Computed values

| crystal | space group | method | result |
|---|---|---|---|
| C₆H₅NO₃ | P2₁/m | r²SCAN+D3(BJ) | volume of the unit cell (Z = 2) 287.3 Å³ |
| Ge8SiC7 | P3m1 | rev-vdW-DF2 | volume of the unit cell 220.3 Å³; number of atoms in the cell 16 |